CuSe2NbO7 (Cmcm, no. 63) by vdW-DF-cx => unit-cell volume (Z = 4) 575.0 Å³, volume per atom 13.07 Å³
bcc Fe (Im-3m) by PBE => unit-cell volume (2 atoms) 22.70 Å³, volume per atom 11.35 Å³
Cd3Ge2Te3Se2 (R3m, no. 160) by r²SCAN+rVV10 => unit-cell volume (hexagonal axes) 870.6 Å³, number of atoms in the cell 30, volume per atom 29.02 Å³
U2Tc (Fmmm) by r²SCAN+rVV10 => unit-cell volume 218.3 Å³, number of formula units Z 4
MnZrNb2O8 (P2, no. 3) by r²SCAN+U => unit-cell volume 143.0 Å³, number of atoms in the cell 12
V2RuCoGe2 (Pmn21, no. 31) by PBE => unit-cell volume 166.8 Å³, number of formula units Z 2
CoFeGaO4 (Imma, no. 74) by r²SCAN+U => unit-cell volume 293.2 Å³, number of atoms in the cell 28, volume per atom 10.47 Å³
WCu4 (I4/mmm) by PBEsol => unit-cell volume 122.6 Å³, number of formula units Z 2
BaAu2In2 (I4/mmm, no. 139) by SOGGA => unit-cell volume 250.0 Å³, number of atoms in the cell 10, volume per atom 25.00 Å³
RbZnAs (P-6m2, no. 187) by PBEsol => unit-cell volume 83.39 Å³, number of formula units Z 1
Sc4As3Se (Pm-3m, no. 221) by HSEsol => unit-cell volume (8 atoms) 158.0 Å³
Zn5HgO6 (C2/m, no. 12) by r2SCAN => unit-cell volume 252.8 Å³, number of atoms in the cell 24
B2 NiAl by r2SCAN => unit-cell volume 23.46 Å³, number of formula units Z 1
Ba4PbSeI2 (P2/m, no. 10) by PBEsol => unit-cell volume 332.3 Å³, number of atoms in the cell 8
zinc-blende BeS (F-43m) by PBE => unit-cell volume (8 atoms) 116.6 Å³, volume per atom 14.58 Å³
TaCo3 (P63/mmc, no. 194) by r2SCAN => unit-cell volume 93.22 Å³, number of atoms in the cell 8